Calculations on tetragonal Ni2HfCa [P4/mmm] with r2SCAN yield a theoretical bandgap energy of 0.00 eV.